LaMgCuGa₂ (space group I4̄m2, tetragonal) / r2SCAN / spectral position of the reflectivity minimum: 520 nm / R_min at the reflectivity dip: 48 %
Mg4In2N (space group I41/amd), (101) surface, ending in In over Mg, In and Mg / r2SCAN / electron work function: 3.97 eV
ordered Ga₀.₈₇₅Al₀.₁₂₅As (space group F4̄3m, cubic), (110)-oriented surface, top layer Ga₃AlAs₄, then Ga₄As₄, from the bulk band edges / HSE06 / surface ionisation energy: 5.35 eV
Pa₂Se₄Cl (space group Ima2, orthorhombic) / r²SCAN+rVV10 / resistivity–mean free path product along the worst axis: 771 ×10⁻¹⁶ Ω m² / spin polarization P of the electric current: 100 %
KNa₂Sb (space group Fm3̄m, cubic) / MS0 / atomic volume: 28.3 Å^3/atom
Ir₇Ge (space group Fm3̄m, cubic) / rVV10 (remark: doubtful: it includes the strain energy of another functional's geometry) / enthalpy of formation: 0.07 eV/atom
Mg4Ag5In (space group P4/mmm) / r2SCAN / shear modulus: 27.4 GPa / tensile modulus: 72.9 GPa / Poisson ratio (ν): 0.33 / density: 6.77 g/cm^3 / inverse volume compressibility: 71.3 GPa / universal anisotropy index (5G_V/G_R + K_V/K_R − 6): 2.6
BaSrSn6 (space group P-6m2) / r2SCAN / enthalpy of formation: -0.43 eV/atom
NaMoO3 (space group Pm-3m) / r²SCAN, from the optical spectrum / Drude plasma frequency: 5.19 eV
Rb₃Y(BO₃)₂ (space group Pnnm, orthorhombic) / r2SCAN / atomic volume: 15.6 Å^3/atom
ordered La₄As₂.₅P₀.₅ (space group I4̄, tetragonal), substitutional potassium impurity at the lanthanum site (9-fold site), 1/16 substitution / MS0 / N(E) within ~0.4 eV of E_F: 0.752 states/eV per atom
Co(HSeO3)2·2H2O (space group P21/c) / r²SCAN+U+rVV10 / electric field gradient V_zz at Co: -9.48 ×10²¹ V/m² / electric field gradient asymmetry η at the cobalt nucleus: 0.68 / size of the Co NMR quadrupolar coupling C_Q: 96.3 MHz / highest nuclear quadrupole resonance frequency of cobalt: 19.6 MHz / electric field gradient V_zz at Se: -37.0 ×10²¹ V/m² / electric field gradient asymmetry η at the selenium nucleus: 0.35
CaAl4O7 (space group C2/c), (110) surface, ending in half a plane of O over Al and CaO2, from the bulk band edges / HSE06 / surface ionisation energy: 7.50 eV
RuO₄ (space group C2/c, monoclinic), +1.5% uniaxial strain parallel to [100] / TASK / computed smallest valence-to-conduction band gap at the same k-point: 2.975 eV
KCuScF₆ (space group C2, monoclinic) / r²SCAN+U / electric field gradient V_zz at K: -1.04 ×10²¹ V/m² / electric field gradient asymmetry η at the potassium nucleus: 0.36 / size of the K NMR quadrupolar coupling C_Q: 1.52 MHz / highest nuclear quadrupole resonance frequency of potassium: 0.776 MHz / electric field gradient V_zz at Cu: -25.6 ×10²¹ V/m² / electric field gradient asymmetry η at the copper nucleus: 0.05
Ti₅O (space group C2/m, monoclinic) / r2SCAN / density: 4.76 g/cm^3 / formation energy with respect to competing phases: 24 meV/atom / E_coh: 5.38 eV/atom / electronic density of states at the Fermi level N(E_F): 0.60 per eV per atom
orthorhombic Fe₂P / r2SCAN / shear modulus: 105 GPa / tensile modulus: 271 GPa
Ta(110) contact to monolayer ZrS₂ / r²SCAN+rVV10 with HSE06 band edges (remark: the sheet didn't stay whole; this method failed a lab check: a barrier's change between two contacts, against spectra) / Schottky barrier height for electrons: 0.629 eV / Schottky barrier height for holes: 1.357 eV
Ba2Pd2Al (space group C2/c) / r2SCAN / electric field gradient V_zz at Ba: -11.3 ×10²¹ V/m² / electric field gradient asymmetry η at the barium nucleus: 0.79 / size of the Ba NMR quadrupolar coupling C_Q: 64.4 MHz / highest nuclear quadrupole resonance frequency of barium: 35.3 MHz / electric field gradient V_zz at Pd: 10.6 ×10²¹ V/m² / electric field gradient asymmetry η at the palladium nucleus: 0.38
ScHfN₂ (space group R3̄m, rhombohedral) / r2SCAN / 3d-projected electron count per Sc site in the occupied bands: 1.6 / E_F-referenced center of mass of the occupied Sc 3d partial DOS: -4.13 eV / 5d-projected electron count per Hf site in the occupied bands: 2.2 / E_F-referenced center of mass of the occupied Hf 5d partial DOS: -4.87 eV / 2p-projected electron count per N site in the occupied bands: 4.2 / E_F-referenced center of mass of the occupied N 2p partial DOS: -5.07 eV
Na₃PaI₂Cl₆ (space group C2/m, monoclinic) / r²SCAN+rVV10 shifted to the HSE06 gap / refractive index at 589 nm at 23° to the c axis: 1.92 / refractive index n_b at 589 nm: 1.97 / n(589 nm) at 25° from the a axis: 2.03
HfRhCuAl (space group F4̄3m, cubic) / HISS / lowest zone-center optical phonon frequency (negative if imaginary): 101.4 cm^-1
HfZrO4 (space group P-4m2), at 5 GPa / PET-MAD-S 1.6 (machine-learned potential) / average lattice thermal conductivity at 300 K: 5.109 W m-1 K-1 / basal-plane (⊥ c) lattice thermal conductivity at T = 300 K: 5.469 W m-1 K-1 / κ_L along the c axis at 300 K: 4.389 W m-1 K-1 / Tr(κ_L)/3 at 300 K with zero isotopic mass variance: 5.118 W m-1 K-1
BaZnGa (space group Cmce, orthorhombic) / r2SCAN / energy width ΔE of the hyperbolic window: 0.00 eV / average interband dielectric loss factor ε″ over the 800–2500 nm band: 28